Simulation summary

PBE gives Zr$_5$FeSn$_3$ (space group No. 193) a unit cell volume (18 atoms) of 382.7 Å³.

r2SCAN predicts that BaZrV$_2$O$_8$ (space group No. 164) has a conventional cell volume (Z = 1) of 200.5 Å³ and a volume per atom of 16.71 Å³.

PET-OMat-S (machine-learned potential) gives Al8P5As2Sb (space group R3m) a volume of the unit cell (hexagonal axes) of 1081 Å³ and a number of formula units Z of 3.

GFN1-xTB (tight binding) gives bcc platinum a unit-cell volume of 34.34 Å³ and a number of atoms in the cell of 2.

r2SCAN gives BeCuGaSe$_3$ (space group No. 9) a cell volume V (Z = 4) of 484.8 Å³ and a volume per atom of 20.20 Å³.

r2SCAN gives Fe$_3$Pd$_2$CuSb$_3$ (space group No. 67) a conventional cell volume of 601.6 Å³, a number of formula units Z of 4 and a volume per atom of 16.71 Å³.

r2SCAN predicts that Ir$_3$In$_4$ (space group No. 166) has a unit cell volume (hexagonal axes, 21 atoms) of 389.2 Å³ and a volume per atom of 18.53 Å³.

r2SCAN predicts that Sc$_3$Pt$_2$Ag$_3$ (space group No. 189) has a unit-cell volume of 150.8 Å³, a number of formula units Z of 1 and a volume per atom of 18.85 Å³.

EAM (force field) gives Pd$_3$Ag$_4$ (space group No. 71) a conventional cell volume of 222.3 Å³ and a number of atoms in the cell of 14.

MACE-MPA-0 (machine-learned potential) predicts that HfPbSi$_2$O$_8$ (space group No. 119) has a cell volume V (Z = 2) of 278.4 Å³.

GFN1-xTB (tight binding) gives NbW$_2$S$_4$Se$_2$ (space group No. 164) a unit cell volume of 148.6 Å³ and a number of formula units Z of 1.

PBEsol gives Ga$_2$AlB$_2$P$_5$ (space group No. 160) a unit cell volume (hexagonal axes) of 498.5 Å³, a number of atoms in the cell of 30 and a volume per atom of 16.62 Å³.

PBEsol gives SrCdGe2As4 (space group P1) a volume of the conventional unit cell of 599.9 Å³ and a number of atoms in the cell of 24.

PBEsol predicts that AgGa (space group No. 65) has a unit cell volume (Z = 2) of 66.96 Å³.

PBEsol predicts that MoAl (space group No. 194) has a volume of the unit cell of 60.91 Å³ and a number of formula units Z of 2.

PBE+D3(BJ) gives WMoS$_2$Se$_2$ (space group No. 8) a cell volume of 223.8 Å³ and a number of formula units Z of 2.

r2SCAN predicts that TiIr$_6$Zn$_5$ (space group No. 65) has a unit cell volume (24 atoms) of 328.6 Å³ and a volume per atom of 13.69 Å³.

r2SCAN predicts that KNaCa$_2$Cl$_6$ (space group No. 146) has a cell volume (hexagonal axes) of 846.0 Å³ and a number of formula units Z of 3.

r2SCAN gives Zn2GaSi2As5 (space group C2) a unit cell volume of 434.6 Å³ and a number of atoms in the cell of 20.

r2SCAN gives BaSrBeAs$_2$ (space group No. 36) a unit cell volume (Z = 4) of 579.8 Å³ and a volume per atom of 28.99 Å³.

PBEsol predicts that InGa$_4$N$_3$Sb$_2$ (space group No. 8) has a conventional cell volume of 366.1 Å³ and a number of formula units Z of 2.

r2SCAN predicts that TaWCN (space group No. 25) has a conventional cell volume (Z = 1) of 42.44 Å³.

rVV10 predicts that MgTiO$_3$ (magnesium metatitanate) (space group No. 140) has a volume of the unit cell (20 atoms) of 215.1 Å³.

PBEsol gives bcc Sn (space group Im-3m) a unit cell volume of 52.32 Å³, a number of atoms in the cell of 2 and a volume per atom of 26.16 Å³.

MACE-MPA-0 (machine-learned potential) predicts that AgInTe$_2$ (silver indium ditelluride) (space group No. 166) has a unit-cell volume (hexagonal axes, 12 atoms) of 335.1 Å³.

r²SCAN+rVV10 gives ReAlSi (space group No. 8) a cell volume of 240.8 Å³ and a number of formula units Z of 6.

WC predicts that SbTaO$_4$ (space group No. 88) has a unit cell volume (24 atoms) of 304.3 Å³ and a volume per atom of 12.68 Å³.

PBE+D3(BJ) predicts that AlP$_3$N$_4$ (space group No. 25) has a unit cell volume of 86.25 Å³ and a number of formula units Z of 1.

HSE06 predicts that MoPt$_3$ (space group No. 194) has a unit cell volume of 120.4 Å³ and a number of formula units Z of 2.

PBE gives CsHg4As3 (space group P4/mmm) (remark: doubtful) a unit cell volume of 235.1 Å³ and a number of atoms in the cell of 8.

LDA predicts that Cd$_3$Al$_3$Bi$_3$SeS$_2$ (space group No. 8) has a volume of the conventional unit cell of 669.1 Å³ and a number of formula units Z of 2.

r2SCAN predicts that wolframite-type gallium orthotantalate has a unit cell volume of 127.2 Å³ and a number of formula units Z of 2.